HSE06 gives InAl₂Fe₃Co₆ [#71] (remark: another spin order may be lower) a magnetic moment per formula unit of 16.72 μB.
r²SCAN gives NbLi₃S₄ [#121] a total spin moment of 0.00 μB per formula unit.
HSEsol gives YKSiS₄ [#4] a total spin moment of 0.00 μB/formula unit.
PBEsol gives CoF₃ [#221] (remark: another spin order may be lower) a total spin moment of 3.33 μB per formula unit.
r²SCAN predicts that SnMgLi₂Te₄ [#82] has a magnetic moment of 0.00 μB/formula unit.
r2SCAN+rVV10 gives LiAg2IrCl8 [P2/m] a net moment per formula unit of 0.00 μB.
r²SCAN predicts that Al₄Ga [#166] has a total spin moment per formula unit of 0.00 μB.
r²SCAN gives TlCd₃CaNa [#186] a magnetic moment of 0.00 μB/formula unit.
r²SCAN gives AlPdLi₂ [#216] a magnetic moment per formula unit of 0.00 μB.
r²SCAN gives Al₂Cu₅Fe [#123] a total magnetization of 2.6 μB per formula unit.
r²SCAN gives CsK2Cu3P2 [R-3m] a net magnetic moment of 0.00 μB/formula unit.
r²SCAN predicts that SnMn₆CrN₂ [#123] has a magnetic moment of 4.56 μB/formula unit.
r²SCAN gives AgMg₂Sc [#63] a net magnetic moment of 0.00 μB/formula unit.
PBE predicts that CsAlMo2O8 [P-3m1] has a net magnetic moment of 0.00 μB/formula unit.
r²SCAN gives SnCaO₃ [#62] a total magnetization of 0.00 μB per formula unit.
optB86b-vdW predicts that laitakarite (Bi₄Se₃) [#166] has a total magnetization of 0.00 μB per formula unit.